First-principles data

| Formula | Space group | Functional | Remark | Result | experiment |
|---|---|---|---|---|---|
| RbKCuF<sub>6</sub> (rubidium potassium copper fluoride) | P312, no. 149 | r2SCAN | - | distance to the convex hull 83 meV per atom; cohesive energy (E<sub>coh</sub>) 3.32 eV per atom; density ρ 2.91 g/cm^3 | - |
| SrPrCuSe<sub>3</sub> (strontium praseodymium copper selenide) | Pnma, no. 62 | r²SCAN+rVV10 | 4f levels left out | distance to the convex hull 0.0 meV per atom; density ρ 5.71 g/cm^3 | - |
| AsO<sub>4</sub>Tl<sub>3</sub> | P6<sub>3</sub>, no. 173 | r2SCAN | - | distance to the convex hull 0.0 meV per atom; cohesive energy (E<sub>coh</sub>) 3.75 eV per atom; density ρ 7.26 g/cm^3; formation energy per atom including spin-orbit coupling -1.129 eV per atom | - |
| CsSmTe2 | R-3m | r²SCAN+rVV10 | 4f levels left out | distance to the convex hull 0.0 meV per atom; density ρ 5.57 g/cm^3; formation energy per atom including spin-orbit coupling -1.668 eV per atom | - |
| AlMoO(PO4)2 | P4/ncc | r²SCAN+U | - | distance to the convex hull 0.0 meV per atom; density ρ 3.23 g/cm^3 | - |
| O<sub>3</sub>SeZn | Pbca, no. 61 | r2SCAN | - | distance to the convex hull 0.0 meV per atom; cohesive energy (E<sub>coh</sub>) 3.70 eV per atom; density ρ 4.73 g/cm^3 | O3SeZn (orthorhombic): density 4.75 g/cm³ (calculated from X-ray cell) |
| CsPu<sub>3</sub>O<sub>9</sub> (cesium plutonium oxide) | P-1, no. 2 | r²SCAN+U | - | distance to the convex hull 91 meV per atom; density ρ 7.49 g/cm^3 | - |
| Ca4Sn3GeN8 | R-3m | r2SCAN | - | distance to the convex hull 102 meV per atom; cohesive energy (E<sub>coh</sub>) 4.32 eV per atom; density ρ 5.76 g/cm^3; formation energy per atom including spin-orbit coupling -0.549 eV per atom | - |
| Ca3PtP2 | Pnma | r2SCAN | - | distance to the convex hull 56 meV per atom; cohesive energy (E<sub>coh</sub>) 4.35 eV per atom; density ρ 4.60 g/cm^3; formation energy per atom including spin-orbit coupling -1.217 eV per atom | - |
| Li<sub>4</sub>DyEr<sub>3</sub>S<sub>8</sub> (lithium dysprosium erbium sulfide) | R-3m, no. 166 | r2SCAN | - | distance to the convex hull 0.0 meV per atom; density ρ 4.92 g/cm^3 | - |
| CHLiO<sub>2</sub> | C2/c, no. 15 | r²SCAN+rVV10 | - | distance to the convex hull 127 meV per atom; cohesive energy (E<sub>coh</sub>) 4.90 eV per atom; density ρ 1.49 g/cm^3 | - |
| SrRuF6 | P-1, No. 2 | r2SCAN | - | distance to the convex hull 0.0 meV per atom; cohesive energy (E<sub>coh</sub>) 4.54 eV per atom; density ρ 4.89 g/cm^3 | - |
| Ag3SbBr2Cl6 | C2/m | r²SCAN+rVV10 | - | distance to the convex hull 43 meV per atom; cohesive energy (E<sub>coh</sub>) 2.62 eV per atom; density ρ 4.44 g/cm^3; formation energy per atom including spin-orbit coupling -0.688 eV per atom | - |
| Cs<sub>3</sub>PdCl<sub>7</sub> (cesium palladium chloride) | P4/mbm, no. 127 | r²SCAN+rVV10 | - | distance to the convex hull 34 meV per atom; cohesive energy (E<sub>coh</sub>) 3.10 eV per atom; density ρ 3.66 g/cm^3 | - |
| Cs<sub>3</sub>TlBr<sub>6</sub> (cesium thallium bromide) | P2<sub>1</sub>/c, no. 14 | r²SCAN+rVV10 | - | distance to the convex hull 44 meV per atom; cohesive energy (E<sub>coh</sub>) 2.84 eV per atom; density ρ 4.34 g/cm^3; formation energy per atom including spin-orbit coupling -1.470 eV per atom | - |
| RbAuF<sub>4</sub> (rubidium gold fluoride) | I4/mcm, no. 140 | r2SCAN | - | distance to the convex hull 0.0 meV per atom; cohesive energy (E<sub>coh</sub>) 3.24 eV per atom; density ρ 5.23 g/cm^3; formation energy per atom including spin-orbit coupling -1.974 eV per atom | density 5.25 g/cm³ (KBrF4 type, powder, X-ray density) |